Calculations on Mg2SnGe2O8 in C2/m with DFT-r2SCAN (remark: doubtful: the cell and its end members may not have kept one structure) yield an energy of mixing from Mg2Ge3O8 and Mg2Sn3O8 in the C2/m structure of 22.20 meV/atom.